{"formula": "C4H5N5O4", "sg": "Pc", "xc": "r²SCAN+rVV10", "average partial charge on carbon by Bader partitioning [e]": 0.72, "average partial charge on hydrogen by Bader partitioning [e]": 0.26, "average partial charge on oxygen by Bader partitioning [e]": -0.51, "average partial charge on nitrogen by Bader partitioning [e]": -0.42}
{"formula": "W6Mo5Fe", "sg": "P-1", "xc": "DFT (r2SCAN)", "average partial charge on tungsten by Bader partitioning [e]": -0.09, "average partial charge on molybdenum by Bader partitioning [e]": 0.10, "average partial charge on iron by Bader partitioning [e]": 0.05}
{"formula": "HgY", "sg": "Pm-3m", "xc": "DFT (r2SCAN)", "average partial charge on yttrium by Bader partitioning [e]": 1.65, "average partial charge on mercury by Bader partitioning [e]": -1.65}
{"formula": "MgK4Cl6", "sg": "R-3c", "xc": "r²SCAN+rVV10", "average partial charge on potassium by Bader partitioning [e]": 0.86, "average partial charge on magnesium by Bader partitioning [e]": 1.74, "average partial charge on chlorine by Bader partitioning [e]": -0.86}
{"formula": "NaTbS2", "sg": "R-3m", "xc": "DFT (r2SCAN)", "average partial charge on sodium by Bader partitioning [e]": 0.87, "average partial charge on terbium by Bader partitioning [e]": 1.96, "average partial charge on sulfur by Bader partitioning [e]": -1.41}
{"formula": "Ru5CoTa6", "sg": "C2/m", "xc": "DFT (r2SCAN)", "average partial charge on tantalum by Bader partitioning [e]": 1.12, "average partial charge on cobalt by Bader partitioning [e]": -0.58, "average partial charge on ruthenium by Bader partitioning [e]": -1.23}
{"formula": "Ni4Mg4La3", "sg": "Immm", "xc": "DFT (r2SCAN)", "average partial charge on lanthanum by Bader partitioning [e]": 1.15, "average partial charge on magnesium by Bader partitioning [e]": 1.33, "average partial charge on nickel by Bader partitioning [e]": -2.20}
{"formula": "Bi2Sc2Ba", "sg": "I4/mmm", "xc": "r²SCAN+rVV10", "average partial charge on barium by Bader partitioning [e]": 1.31, "average partial charge on scandium by Bader partitioning [e]": 1.26, "average partial charge on bismuth by Bader partitioning [e]": -1.92}
{"formula": "Rb3SeI", "sg": "Pnma", "xc": "r²SCAN+rVV10", "average partial charge on rubidium by Bader partitioning [e]": 0.78, "average partial charge on selenium by Bader partitioning [e]": -1.51, "average partial charge on iodine by Bader partitioning [e]": -0.83}
{"formula": "NpPdBaTe3", "sg": "P2_1/m", "xc": "r²SCAN+rVV10", "average partial charge on barium by Bader partitioning [e]": 1.39, "average partial charge on palladium by Bader partitioning [e]": -0.25, "average partial charge on neptunium by Bader partitioning [e]": 1.65, "average partial charge on tellurium by Bader partitioning [e]": -0.93}
{"formula": "ScY12C7", "sg": "R-3", "xc": "DFT (r2SCAN)", "average partial charge on yttrium by Bader partitioning [e]": 1.21, "average partial charge on scandium by Bader partitioning [e]": 1.75, "average partial charge on carbon by Bader partitioning [e]": -2.33}
{"formula": "La6SbAs3S2", "sg": "C2/m", "xc": "r²SCAN+rVV10", "average partial charge on lanthanum by Bader partitioning [e]": 1.63, "average partial charge on antimony by Bader partitioning [e]": -1.60, "average partial charge on arsenic by Bader partitioning [e]": -1.75, "average partial charge on sulfur by Bader partitioning [e]": -1.48}
{"formula": "SnSrK2Te4", "sg": "I-42m", "xc": "r²SCAN+rVV10", "average partial charge on potassium by Bader partitioning [e]": 0.79, "average partial charge on strontium by Bader partitioning [e]": 1.49, "average partial charge on tin by Bader partitioning [e]": 0.76, "average partial charge on tellurium by Bader partitioning [e]": -0.96}
{"formula": "Sc8CP3Te4", "sg": "R-3m", "xc": "DFT (r2SCAN)", "average partial charge on scandium by Bader partitioning [e]": 1.65, "average partial charge on carbon by Bader partitioning [e]": -2.31, "average partial charge on phosphorus by Bader partitioning [e]": -1.93, "average partial charge on tellurium by Bader partitioning [e]": -1.27}
{"formula": "TaCo4Zn3", "sg": "I4/mmm", "xc": "DFT (r2SCAN)", "average partial charge on tantalum by Bader partitioning [e]": 1.10, "average partial charge on cobalt by Bader partitioning [e]": -0.35, "average partial charge on zinc by Bader partitioning [e]": 0.10}
{"formula": "InNiCa", "sg": "C2/m", "xc": "DFT (r2SCAN)", "average partial charge on calcium by Bader partitioning [e]": 1.34, "average partial charge on nickel by Bader partitioning [e]": -0.80, "average partial charge on indium by Bader partitioning [e]": -0.54}
{"formula": "InY2As", "sg": "Cmcm", "xc": "r²SCAN+rVV10", "average partial charge on yttrium by Bader partitioning [e]": 1.69, "average partial charge on indium by Bader partitioning [e]": -1.43, "average partial charge on arsenic by Bader partitioning [e]": -1.94}
{"formula": "SrCo2F6", "sg": "P-31m", "xc": "r²SCAN+U", "average partial charge on strontium by Bader partitioning [e]": 1.75, "average partial charge on cobalt by Bader partitioning [e]": 1.54, "average partial charge on fluorine by Bader partitioning [e]": -0.81}
{"formula": "MoRhPt6", "sg": "C2/m", "xc": "DFT (r2SCAN)", "average partial charge on molybdenum by Bader partitioning [e]": 1.32, "average partial charge on rhodium by Bader partitioning [e]": 0.23, "average partial charge on platinum by Bader partitioning [e]": -0.26}
{"formula": "AlPd9La2", "sg": "Cmmm", "xc": "DFT (r2SCAN)", "average partial charge on lanthanum by Bader partitioning [e]": 1.68, "average partial charge on palladium by Bader partitioning [e]": -0.56, "average partial charge on aluminum by Bader partitioning [e]": 1.69}
{"formula": "SrAuZn3", "sg": "I4mm", "xc": "DFT (r2SCAN)", "average partial charge on strontium by Bader partitioning [e]": 1.42, "average partial charge on gold by Bader partitioning [e]": -1.16, "average partial charge on zinc by Bader partitioning [e]": -0.09}
{"formula": "La4GaSnO", "sg": "Cmcm", "xc": "DFT (r2SCAN)", "average partial charge on lanthanum by Bader partitioning [e]": 1.33, "average partial charge on gallium by Bader partitioning [e]": -1.88, "average partial charge on tin by Bader partitioning [e]": -2.00, "average partial charge on oxygen by Bader partitioning [e]": -1.44}
{"formula": "Bi2SnBa7O2", "sg": "I4/mmm", "xc": "r²SCAN+rVV10", "average partial charge on barium by Bader partitioning [e]": 1.27, "average partial charge on tin by Bader partitioning [e]": -2.16, "average partial charge on bismuth by Bader partitioning [e]": -1.86, "average partial charge on oxygen by Bader partitioning [e]": -1.49}
{"formula": "K2AgRhCl6", "sg": "P-3m1", "xc": "r²SCAN+rVV10", "average partial charge on potassium by Bader partitioning [e]": 0.89, "average partial charge on silver by Bader partitioning [e]": 0.61, "average partial charge on rhodium by Bader partitioning [e]": 1.00, "average partial charge on chlorine by Bader partitioning [e]": -0.56}
{"formula": "BeHgSe2", "sg": "Pna2_1", "xc": "DFT (r2SCAN)", "average partial charge on mercury by Bader partitioning [e]": 0.45, "average partial charge on beryllium by Bader partitioning [e]": 1.64, "average partial charge on selenium by Bader partitioning [e]": -1.04}
{"formula": "Rb2LiNdB2O6", "sg": "Pbcm", "xc": "DFT (r2SCAN)", "average partial charge on rubidium by Bader partitioning [e]": 0.87, "average partial charge on lithium by Bader partitioning [e]": 0.89, "average partial charge on neodymium by Bader partitioning [e]": 2.24, "average partial charge on boron by Bader partitioning [e]": 2.38, "average partial charge on oxygen by Bader partitioning [e]": -1.60}
{"formula": "Mg2YSr", "sg": "P4/mmm", "xc": "DFT (r2SCAN)", "average partial charge on strontium by Bader partitioning [e]": 1.14, "average partial charge on yttrium by Bader partitioning [e]": 0.89, "average partial charge on magnesium by Bader partitioning [e]": -1.02}
{"formula": "C7H4F2O2", "sg": "P2_1/c", "xc": "r²SCAN+rVV10", "average partial charge on carbon by Bader partitioning [e]": 0.40, "average partial charge on hydrogen by Bader partitioning [e]": 0.25, "average partial charge on oxygen by Bader partitioning [e]": -1.24, "average partial charge on fluorine by Bader partitioning [e]": -0.68}
{"formula": "AuAsTe", "sg": "Ima2", "xc": "r²SCAN+rVV10", "average partial charge on gold by Bader partitioning [e]": -0.22, "average partial charge on arsenic by Bader partitioning [e]": 0.11, "average partial charge on tellurium by Bader partitioning [e]": 0.11}
{"formula": "Tl3LaY2Te6", "sg": "C2/m", "xc": "r²SCAN+rVV10", "average partial charge on thallium by Bader partitioning [e]": 0.50, "average partial charge on lanthanum by Bader partitioning [e]": 1.72, "average partial charge on yttrium by Bader partitioning [e]": 1.86, "average partial charge on tellurium by Bader partitioning [e]": -1.15}
{"formula": "Pd3SrAs", "sg": "P4/nmm", "xc": "DFT (r2SCAN)", "average partial charge on strontium by Bader partitioning [e]": 1.44, "average partial charge on palladium by Bader partitioning [e]": -0.38, "average partial charge on arsenic by Bader partitioning [e]": -0.31}
{"formula": "ZrMn6GaGe5", "sg": "P-6m2", "xc": "DFT (r2SCAN)", "average partial charge on zirconium by Bader partitioning [e]": 1.55, "average partial charge on manganese by Bader partitioning [e]": 0.23, "average partial charge on gallium by Bader partitioning [e]": -0.53, "average partial charge on germanium by Bader partitioning [e]": -0.48}